DFT results

crystal	symmetry	functional	formation energy from the elements [eV per atom]
ZrTiVSe6	Cm	rVV10	-0.96
CsRbCo2Br8	P-1, No. 2	r²SCAN+U+rVV10	-0.93